Computed values

With DFT-r2SCAN, we obtain for the (100) surface of Ag2Al in P4/nmm (8.6 Å film) an E_surf of 1.02 J m⁻².
Calculations on the (0001) surface of ilmenite AgSbO3 in R-3 with DFT-r2SCAN yield an E_surf of 0.29 J m⁻².
With DFT-r2SCAN, we obtain for a (311) slab of Fr2AgBiBr6 in #225 an E_surf of 0.22 J m⁻².
With DFT-r2SCAN, we obtain for a (105) slab of AgCdAlTe3 in #122 (remark: perhaps lowered by a distortion) an E_surf of 0.33 J m⁻².
Calculations on a (100) slab of KAlSe2 in #140 with DFT-r2SCAN yield an E_surf of 0.25 J m⁻².
With DFT-r2SCAN, we obtain for a (110) slab of Co8N in #225 an E_surf of 2.27 J m⁻².
Calculations on a (01-12) slab of La2GdO4 in #164 with DFT-r2SCAN yield an E_surf of 0.82 J m⁻².
With DFT-r2SCAN, we obtain for a (11-22) slab of Y10Sn3Sb3 in #189 an E_surf of 1.07 J m⁻².
Calculations on a (001) slab of Cu9Al27As18TeSe17 in #25 with DFT-r2SCAN (remark: may be polar) yield an E_surf of 0.50 J m⁻².
With DFT-HSE06, we obtain for a (010) slab of TaNbMnB4 in #44 (film thickness 4.8 Å) (remark: doubtful: it includes the strain energy of another functional's geometry) an E_surf of 3.66 J m⁻².
With DFT-r2SCAN, we obtain for a (01-11) slab of LiCuMnSe2 in #156 (remark: may be polar) an E_surf of 0.39 J m⁻².
Calculations on a (100) slab of Zn2GaPN4 in #82 (film thickness 11.1 Å) with HSEsol (remark: doubtful: it includes the strain energy of another functional's geometry) yield an E_surf of 3.08 J m⁻².
With r2SCAN+rVV10, we obtain for a (100) slab of aragonite calcium carbonate an E_surf of 0.80 J m⁻². In the lab, CaCO3 (R-3c) shows a surface energy of 0.23 J/m² (single crystal, solid-vapour).
With r2SCAN+rVV10, we obtain for a (101) slab of Cs4Te3S3 in #4 an E_surf of 0.27 J m⁻².
With DFT-PBEsol, we obtain for a (201) slab of Zr7AgGa2 in #123 an E_surf of 1.84 J m⁻².
With DFT-r2SCAN, we obtain for a (11-24) slab of BaSrRuNbO6 in #194 an E_surf of 1.33 J m⁻².